DFT results

Q: What does PBEsol give for ZnSnSe in P3m1, #156?
A: The frequency of the lowest Γ-point optical mode (negative values denote imaginary frequencies) is 58.36 cm-1.

Task: estimate the PET-OMat-S (machine-learned potential) result for Ta₂CrCu in P4/mmm, #123.
Answer: frequency of the lowest Γ-point optical mode (negative values denote imaginary frequencies) 95.15 cm-1

Q: What does HSE06 give for cubic boron phosphide (-2.4% uniaxial strain along [001])?
A: The frequency of the lowest Γ-point optical mode (negative values denote imaginary frequencies) is 853.6 cm-1.

Q: What does r2SCAN give for AlPTe₃Se in P1, #1?
A: The frequency of the lowest Γ-point optical mode (negative values denote imaginary frequencies) is 40.04 cm-1.

Task: estimate the GFN1-xTB (tight binding) result for Ag₂TeI₄ in I4/m, #87 (-0.8% biaxial strain in the (100) plane).
Answer: frequency of the lowest Γ-point optical mode (negative values denote imaginary frequencies) 37.46 cm-1

Task: estimate the PET-OMat-S (machine-learned potential) result for CsKGe₂H₆ in Pm, #6.
Answer: frequency of the lowest Γ-point optical mode (negative values denote imaginary frequencies) 48.98 cm-1

Q: What does r2SCAN give for ZnSe (zinc selenide) in R3m, #160?
A: The frequency of the lowest Γ-point optical mode (negative values denote imaginary frequencies) is 38.02 cm-1, the mean electronic dielectric constant ε_∞ is 6.319 and the directionally averaged long-wavelength refractive index is 2.514.
Experiment gives ZnSe (F-43m) a refractive index of 2.4 (mean value). Experiment gives ZnSe (cubic, F-43m) an electronic permittivity of 5.9.

Q: What does r2SCAN+rVV10 give for tetradymite Bi₂Te₂S (+2.25% shear strain between [1-100] and [0001])?
A: The frequency of the lowest Γ-point optical mode (negative values denote imaginary frequencies) is 35.30 cm-1.

Task: estimate the PET-OMAD-S (machine-learned potential) result for SrAgSn in Imm2.
Answer: frequency of the lowest Γ-point optical mode (negative values denote imaginary frequencies) 48.29 cm-1

Task: estimate the PET-OMAD-S (machine-learned potential) result for Ca3Sn2PbTe6 in C2/m (-0.5% biaxial strain in the (001) plane).
Answer: frequency of the lowest Γ-point optical mode (negative values denote imaginary frequencies) 25.83 cm-1

Q: What does r2SCAN give for Ge₅Si₇ in P3m1, #156?
A: The frequency of the lowest Γ-point optical mode (negative values denote imaginary frequencies) is 52.44 cm-1, the average κ_L at 300 K is 55.20 W m⁻¹ K⁻¹, the phonon thermal conductivity κ_ph in the plane normal to c at 300 K is 66.68 W m⁻¹ K⁻¹ and the Tr(κ_L)/3 at 300 K with zero isotopic mass variance is 65.09 W m⁻¹ K⁻¹.

Task: estimate the HSE06 result for rock-salt InSe in Fm-3m (+0.75% biaxial strain in the (001) plane).
Answer: frequency of the lowest Γ-point optical mode (negative values denote imaginary frequencies) 76.61 cm-1